Computed values

r2SCAN meta-GGA gives ordered AgIn₀.₅Ga₀.₅S₀.₅Se₁.₅ (No. 1) a cell volume of 203.9 Å³ and a number of atoms in the cell of 8.

r2SCAN meta-GGA predicts that PaBe₁₃ (No. 226) has a cell volume (Z = 8) of 1062 Å³ and a volume per atom of 9.480 Å³.